First-principles data

Formula	Space group	Functional	Result
cubic IrTi6Sb	Pm-3, no. 200	r2SCAN+SOC	unit-cell volume (8 atoms) 132.3 Å³
tetragonal IrTi	-	r²SCAN	unit-cell volume 29.73 Å³; number of formula units Z 1
orthorhombic YCa2Se3	Immm, no. 71	r2SCAN+rVV10	unit-cell volume 296.9 Å³; number of formula units Z 2; volume per atom 24.74 Å³
tetragonal SnPbAl2Rb2	P4mm, no. 99	vdW-DF-C09	unit-cell volume 191.8 Å³; number of atoms in the cell 6
trigonal GaBN2	P3m1, no. 156	r²SCAN	unit-cell volume (4 atoms) 34.54 Å³
ScPtGe	P-62m	r²SCAN	unit-cell volume (Z = 3) 156.0 Å³
trigonal CdO (cadmium oxide)	P3m1, no. 156	BEEF-vdW	unit-cell volume 209.4 Å³; number of atoms in the cell 12; volume per atom 17.45 Å³
monoclinic AlNdGe2O7	P21/c, no. 14	HSE	unit-cell volume 535.5 Å³; number of formula units Z 4
monoclinic ZnHgCd2Te4	Pm, no. 6	PET-OMAD-S+D3(BJ) (machine-learned potential)	unit-cell volume 251.6 Å³; number of formula units Z 1
orthorhombic Cu2AuAgSr2Si4	C222, no. 21	SevenNet-l3i5 (machine-learned potential)	unit-cell volume 380.6 Å³; number of formula units Z 2; volume per atom 19.03 Å³
tetragonal PtCoY2B	P4/mmm, no. 123	HSE	unit-cell volume 91.73 Å³; number of atoms in the cell 5
rhombohedral Ga2NP	R3m, no. 160	PET-MAD-S 1.6 (machine-learned potential)	unit-cell volume (hexagonal axes) 187.3 Å³; number of atoms in the cell 12